First-principles data

r2SCAN predicts that Ac5Os2O12 [C2/m] has a ΔE_hull of 71 meV per atom, an E_coh of 6.40 eV per atom, a mass per unit volume of 9.07 g/cm^3 and an energy of formation including the spin-orbit interaction of -2.823 eV per atom.
r2SCAN predicts that Sr3AcRhO6 [R-3c] has a ΔE_hull of 36 meV per atom, an E_coh of 5.52 eV per atom, a mass per unit volume of 6.83 g/cm^3 and an energy of formation including the spin-orbit interaction of -2.669 eV per atom.
r2SCAN gives orthorhombic calcium copper oxide Ca3Cu2O5 [Immm] a ΔE_hull of 4 meV per atom, an E_coh of 5.08 eV per atom and a mass per unit volume of 4.49 g/cm^3.
r2SCAN+rVV10 gives hexagonal lead sulfide (PbS) [P63/mmc] a ΔE_hull of 154 meV per atom, an E_coh of 3.61 eV per atom, a mass per unit volume of 6.23 g/cm^3 and an energy of formation including the spin-orbit interaction of -0.403 eV per atom. When PbS (Fm-3m) is measured, the cohesive energy is 574.2 kJ/mol (298.15 K, atomisation enthalpy at 298 K). When PbS (cubic, Fm-3m) is measured, the density is 7.61 g/cm³. When PbS (galena, Fm-3m) is measured, the formation enthalpy is -24 kcal/mol, or -0.52 eV/atom (298 K).
r2SCAN+rVV10 gives C8H6BrIN2O3 [P-1] a ΔE_hull of 420 meV per atom, an E_coh of 4.73 eV per atom, a mass per unit volume of 2.49 g/cm^3 and an energy of formation including the spin-orbit interaction of -0.120 eV per atom.
r2SCAN+rVV10 gives GeAs2 [Pbam] a ΔE_hull of 0.0 meV per atom, an E_coh of 3.45 eV per atom and a mass per unit volume of 5.13 g/cm^3.
r2SCAN predicts that rhombohedral Cs2SnTe3O12 [R-3m] has a ΔE_hull of 0.0 meV per atom, an E_coh of 3.99 eV per atom, a mass per unit volume of 5.89 g/cm^3 and an energy of formation including the spin-orbit interaction of -1.444 eV per atom.
r2SCAN predicts that pyrite-type tin dioxide [Pa-3] has a ΔE_hull of 99 meV per atom, an E_coh of 4.75 eV per atom, a mass per unit volume of 7.54 g/cm^3 and an energy of formation including the spin-orbit interaction of -1.762 eV per atom. Experiment gives SnO2 (P42/mnm) a formation enthalpy of -577.6 kJ/mol (298 K). Experiment gives SnO2 (cassiterite, P42/mnm) a density of 6.95 g/cm³ (single crystal). Experiment gives SnO2 (rutile, P42/mnm) a cohesive energy of 330 kcal/mol.
r2SCAN predicts that K4SrNp3O12 [Im-3m] has a ΔE_hull of 0.0 meV per atom, an E_coh of 5.51 eV per atom, a mass per unit volume of 5.91 g/cm^3 and an energy of formation including the spin-orbit interaction of -2.933 eV per atom.
r2SCAN predicts that orthorhombic francium palladium fluoride FrPdF5 [Imma] has a ΔE_hull of 48 meV per atom, a mass per unit volume of 5.07 g/cm^3 and an energy of formation including the spin-orbit interaction of -1.936 eV per atom.
r2SCAN gives trigonal KTlTeF6 [P-31c] a ΔE_hull of 113 meV per atom, an E_coh of 3.47 eV per atom, a mass per unit volume of 4.35 g/cm^3 and an energy of formation including the spin-orbit interaction of -2.277 eV per atom.
r2SCAN predicts that NbVRu2Sb2 [Pm] has a ΔE_hull of 16 meV per atom, an E_coh of 5.21 eV per atom, a mass per unit volume of 8.67 g/cm^3 and an energy of formation including the spin-orbit interaction of -0.411 eV per atom.
r2SCAN gives tetragonal cesium rhodium fluoride Cs2RhF6 [I4/mmm] a ΔE_hull of 0.0 meV per atom, an E_coh of 3.82 eV per atom and a mass per unit volume of 4.38 g/cm^3.
r2SCAN gives orthorhombic BeAsH [Pmc21] a ΔE_hull of 39 meV per atom, an E_coh of 3.13 eV per atom and a mass per unit volume of 3.63 g/cm^3.
r2SCAN predicts that AgF [P63/mmc] has a ΔE_hull of 98 meV per atom, an E_coh of 2.94 eV per atom and a mass per unit volume of 5.90 g/cm^3. Measurements on AgF (Fm-3m) find a cohesive energy of 571 kJ/mol, or 2.96 eV per atom (heats of formation) and a density of 7.076 g/cm³ (293 K).
r2SCAN+rVV10 gives monoclinic NbOI2Cl [C2] a ΔE_hull of 2 meV per atom, an E_coh of 4.23 eV per atom, a mass per unit volume of 4.56 g/cm^3 and an energy of formation including the spin-orbit interaction of -1.460 eV per atom.
r2SCAN+rVV10 predicts that tetragonal Hg2SiTe4 [I-4] has a ΔE_hull of 0.0 meV per atom, an E_coh of 2.48 eV per atom, a mass per unit volume of 6.96 g/cm^3 and an energy of formation including the spin-orbit interaction of -0.153 eV per atom.
r2SCAN+U gives monoclinic Mn2(SO4)(OH)2 [C2/c] a ΔE_hull of 0.0 meV per atom and a mass per unit volume of 3.40 g/cm^3.
r2SCAN predicts that trigonal KRuAsO6 [P312] has a ΔE_hull of 68 meV per atom, an E_coh of 4.27 eV per atom and a mass per unit volume of 3.97 g/cm^3.
r2SCAN predicts that cubic barium zinc neptunium oxide Ba2ZnNpO6 [Fm-3m] has a ΔE_hull of 0.0 meV per atom, an E_coh of 5.64 eV per atom, a mass per unit volume of 7.65 g/cm^3 and an energy of formation including the spin-orbit interaction of -2.971 eV per atom.
r2SCAN+rVV10 predicts that monoclinic potassium hexabromorhenate (K2ReBr6) [C2/m] has a ΔE_hull of 0.0 meV per atom, an E_coh of 3.26 eV per atom, a mass per unit volume of 4.52 g/cm^3 and an energy of formation including the spin-orbit interaction of -1.167 eV per atom. As measured, K2ReBr6 (Fm-3m) has a formation enthalpy of -1036 kJ/mol (single crystal, 298 K). As measured, K2ReBr6 (J1_1 type, Fm-3m) has a density of 4.4 g/cm³ (X-ray density).
r2SCAN+U predicts that Ba3FeRhO6 [R-3c] has a ΔE_hull of 0.0 meV per atom and a mass per unit volume of 6.69 g/cm^3.
r2SCAN+U gives triclinic calcium zinc vanadium oxide CaZn3V4O12 [P-1] a ΔE_hull of 67 meV per atom and a mass per unit volume of 5.28 g/cm^3.
r2SCAN predicts that BaCu2(AsO4)2 [P21/c] has a ΔE_hull of 10 meV per atom, an E_coh of 4.52 eV per atom and a mass per unit volume of 4.95 g/cm^3.
r2SCAN predicts that rhombohedral potassium bismuth indium oxide K4BiIn3O8 [R-3m] has a ΔE_hull of 48 meV per atom, an E_coh of 3.91 eV per atom, a mass per unit volume of 5.71 g/cm^3 and an energy of formation including the spin-orbit interaction of -1.657 eV per atom.
r2SCAN+U predicts that monoclinic sodium vanadium oxide NaV2O4 [C2/c] has a ΔE_hull of 37 meV per atom and a mass per unit volume of 3.77 g/cm^3.
r2SCAN+rVV10 gives Tl8TeI3Cl3 [R-3m] a ΔE_hull of 60 meV per atom, an E_coh of 2.76 eV per atom, a mass per unit volume of 6.54 g/cm^3 and an energy of formation including the spin-orbit interaction of -0.707 eV per atom.
r2SCAN+rVV10 gives orthorhombic barium calcium zinc phosphide BaCaZnP2 [Cmc21] a ΔE_hull of 0.0 meV per atom, an E_coh of 3.81 eV per atom and a mass per unit volume of 4.13 g/cm^3.
r2SCAN+U predicts that trigonal cesium neptunium fluoride Cs2NpF6 [P-3m1] has a ΔE_hull of 0.0 meV per atom and a mass per unit volume of 5.46 g/cm^3.
r2SCAN+rVV10 gives triclinic C15H19ClN2Pd [P-1] a ΔE_hull of 165 meV per atom, an E_coh of 4.70 eV per atom and a mass per unit volume of 1.71 g/cm^3.
r2SCAN gives Na5US5 [C2/m] a ΔE_hull of 11 meV per atom, an E_coh of 3.83 eV per atom, a mass per unit volume of 3.18 g/cm^3 and an energy of formation including the spin-orbit interaction of -1.505 eV per atom.
r2SCAN gives tetragonal rubidium yttrium sulfide RbYS4 [P4/nbm] a ΔE_hull of 12 meV per atom, an E_coh of 4.21 eV per atom and a mass per unit volume of 3.44 g/cm^3.